Crystal; Symmetry; Theory; Remark; Result
W₆OsGa; No. 200; r²SCAN; -; net moment per formula unit 0.00 μB
In₆CrSn₂O₉; No. 225; r²SCAN; another spin order may be lower; total spin moment 4.00 μB per formula unit
h-ScMnO₃; -; r²SCAN; -; net magnetic moment 0.00 μB per formula unit
Ca₇Sc₁₆VSe₃₂; No. 12; HSEsol; the magnetic order is undecided; net magnetic moment 3.00 μB/formula unit
TiNi₄H; No. 123; r²SCAN; -; magnetic moment 0.00 μB per formula unit
Rb₂WSiN₄; No. 216; r²SCAN; -; magnetic moment per formula unit 0.00 μB
Zn₈Ge₈BiSb₁₅; No. 5; HSEsol; -; total magnetic moment 0.00 μB/formula unit
InTiO; P-6m2; r²SCAN; -; net moment per formula unit 0.00 μB
Ti₄Ni₄Zn₂Ge₅; No. 82; HSE06; -; total spin moment per formula unit 0.00 μB
K₃FeO₄; No. 11; r²SCAN; -; net moment 0.00 μB per formula unit
shandite-type Co₃In₂S₂; -; r²SCAN; -; net moment 0.00 μB/formula unit
AgCrSbS₄; No. 74; r²SCAN; -; magnetic moment per formula unit 2.13 μB
Li₂CuTaTe₂S₂; No. 35; HSE06; -; magnetic moment per formula unit 0.00 μB
antiperovskite Co₃SnC; -; r²SCAN; -; net moment 2.89 μB per formula unit
K2FeSe2O6; R-3m; LDA; other calculations of this phase find no net moment; magnetic moment 4.00 μB per formula unit
Ca₂FeBiO₆; No. 12; r²SCAN; not the ground state; total spin moment 4.98 μB per formula unit